First-principles data

r²SCAN run on SrAg2Ga2 (space group I4/mmm) finished: average QTAIM charge of Sr = 1.42 e, average QTAIM charge of Ag = -0.53 e, average QTAIM charge of Ga = -0.18 e
r²SCAN run on Sc5Ga2Sn (space group I4/mcm) finished: average QTAIM charge of Sc = 1.34 e, average QTAIM charge of Ga = -2.05 e, average QTAIM charge of Sn = -2.42 e
r²SCAN run on LaBi2RuO8 (space group Cmmm) finished: average QTAIM charge of La = 2.21 e, average QTAIM charge of Bi = 2.04 e, average QTAIM charge of Ru = 2.29 e, average QTAIM charge of O = -1.07 e
r²SCAN run on ordered SrZr0.2Ti0.8O3 (space group P4/mmm) finished: average QTAIM charge of Sr = 1.63 e, average QTAIM charge of Zr = 2.65 e, average QTAIM charge of Ti = 2.34 e, average QTAIM charge of O = -1.35 e
r2SCAN+rVV10 run on VTe4Br (space group C2/c) finished: average QTAIM charge of V = 1.10 e, average QTAIM charge of Te = -0.14 e, average QTAIM charge of Br = -0.55 e
r2SCAN+U+rVV10 run on CuPt3O8 (space group R-3m) finished: average QTAIM charge of Cu = 1.34 e, average QTAIM charge of Pt = 1.70 e, average QTAIM charge of O = -0.81 e
r²SCAN run on Ca4RuO6 (space group R-3c) finished: average QTAIM charge of Ca = 1.56 e, average QTAIM charge of Ru = 1.71 e, average QTAIM charge of O = -1.32 e
r²SCAN run on LaIrAl3 (space group I4mm) finished: average QTAIM charge of La = 1.50 e, average QTAIM charge of Ir = -3.71 e, average QTAIM charge of Al = 0.74 e
r²SCAN run on Rh2Zn13 (space group P-1) finished: average QTAIM charge of Rh = -0.73 e, average QTAIM charge of Zn = 0.11 e
r²SCAN run on La2ZnSnS5 (space group Cmc21) finished: average QTAIM charge of La = 1.93 e, average QTAIM charge of Zn = 0.92 e, average QTAIM charge of Sn = 1.09 e, average QTAIM charge of S = -1.18 e
r²SCAN run on γ-BaAlF5 finished: average QTAIM charge of Ba = 1.77 e, average QTAIM charge of Al = 2.64 e, average QTAIM charge of F = -0.88 e
r²SCAN run on Hf5C4N (space group Immm) finished: average QTAIM charge of Hf = 2.09 e, average QTAIM charge of C = -2.13 e, average QTAIM charge of N = -1.91 e
r²SCAN run on V2Co3Ga (space group Cmmm) finished: average QTAIM charge of V = 0.99 e, average QTAIM charge of Co = -0.69 e, average QTAIM charge of Ga = 0.08 e
r²SCAN run on Y2TeO6 (space group P212121) finished: average QTAIM charge of Y = 2.30 e, average QTAIM charge of Te = 3.44 e, average QTAIM charge of O = -1.34 e
r²SCAN run on HfPd2Au2 (space group C2/m) finished: average QTAIM charge of Hf = 1.91 e, average QTAIM charge of Pd = -0.40 e, average QTAIM charge of Au = -0.56 e
r2SCAN+U run on NiV2Te2O10 (space group P-1) finished: average QTAIM charge of Ni = 1.44 e, average QTAIM charge of V = 2.35 e, average QTAIM charge of Te = 2.47 e, average QTAIM charge of O = -1.11 e